r2SCAN gives the (10-11) surface of Zr10Ga6N (space group P-31m) (ending in Ga (out of ZrGa) over Zr, Zr (out of ZrGa) and ZrGa) a work function of 3.70 eV. r2SCAN gives the (010) Y5ZrSb6 surface (space group C2/m) (slab thickness = 19.3 Å) a work function of 3.56 eV. r2SCAN gives the (110) surface of L12 NbZn3 (space group Pm-3m) (ending in 2 Zn over NbZn) a work function of 4.23 eV. r2SCAN gives the (100) surface of In2AsSe (space group P4/mmm) a work function of 4.22 eV. r2SCAN gives a neutral Zr vacancy in a sheet of ZrVTe4 (36-atom cell) a work function of 5.31 eV. r2SCAN gives the (010) Sr3In4Ga2As6 surface (space group C2/c) a work function of 3.40 eV. r2SCAN gives the (21-31) surface of Lu2Fe3Al (space group R-3m) a work function of 3.40 eV. r2SCAN predicts that the (011) Cr3B4 surface (space group Immm) (Cr-terminated, with Cr and B beneath) has a work function of 4.15 eV. Measurements on Cr3B4 (Immm) find a work function of 3.1 eV (thermionic emission). PBEsol predicts that the (100) surface of CrB-type YGe (space group Cmcm) (6.4 Å film) has a work function of 3.83 eV. r2SCAN predicts that the (100) GeRuO4 surface (space group Cmmm) has a work function of 5.79 eV. PBEsol predicts that the (113) Sc2Al5Si surface (space group P4/mmm) has a work function of 4.10 eV. r2SCAN gives the (102) TiMnH surface (space group P4/mmm) a work function of 3.86 eV. r2SCAN predicts that the (011) Ba2YbCu3O7 surface (space group Pmmm) (terminated by a half layer of O, with O and Cu beneath) has a work function of 4.32 eV. r2SCAN predicts that the (001) surface of Mg7Sn (space group I4/mmm) (ending in 2 Mg over 2 Mg and 2 Mg) has a work function of 3.84 eV. PBEsol predicts that the (10-12) surface of TiCrC2 (space group P63/mmc) (no spin) has a work function of 4.70 eV. PBEsol predicts that the (100) Ti5Te surface (space group Cmmm) (slab thickness = 4.0 Å) has a work function of 3.93 eV. PBEsol predicts that the (112) K2Au3 surface (space group Immm) has a work function of 2.88 eV. WC gives a slab cut parallel to the (11-20) plane of ordered Hf0.75Ti0.25P (~7 Å thick) a work function of 3.95 eV. r2SCAN gives the (110) CaGaP surface (space group P4/nmm) a work function of 4.19 eV. r2SCAN+rVV10 gives the (100) La2NiBi surface (space group Pnma) (Bi-terminated, with La beneath) a work function of 3.31 eV. PBEsol predicts that the (001) ScAu4 surface (space group I4/m) (slab thickness = 6.0 Å) has a work function of 4.36 eV. r2SCAN gives the (10-10) SrAl2Si2 surface (space group P-3m1) (Sr-terminated, with AlSi beneath) a work function of 2.29 eV. r2SCAN gives the (0001) surface of Rh3PdIn4 (space group R-3m) (ending in Pd over In) a work function of 4.53 eV. r2SCAN gives the (30-1) Hf2S3 surface (space group Cc) (terminated by Hf2S2.5 (out of Hf2S3), with Hf2S3 beneath) a work function of 3.66 eV. r2SCAN gives the (10-10) ZrMn6GaSn5 surface (space group P-6m2) (terminated by 2 Sn, with 4 Mn beneath) a work function of 4.47 eV. r2SCAN+rVV10 gives the (105) LaTh2As3 surface (space group Immm) a work function of 2.87 eV. TASK gives the (11-20) surface of Sc4Pt3Ga (space group R-3m) (11.6 Å film) a work function of 3.25 eV. optPBE-vdW predicts that the (100) NbPt4Pd2 surface (space group C2/m) (slab thickness = 8.7 Å) has a work function of 5.05 eV. r2SCAN predicts that the (110) Nb5Mo4Al surface (space group P4/mmm) (slab thickness = 6.9 Å) has a work function of 4.65 eV. r2SCAN gives the (041) YGe3 surface (space group Cmcm) a work function of 4.30 eV. PBEsol gives a (110) film of OsAl (about 11 Å thick, with Fe for the outermost Os) a work function of 4.74 eV. r2SCAN+rVV10 predicts that the (103) NiRhAl2 surface (space group P4/mmm) (non-spin-polarized) has a work function of 4.60 eV.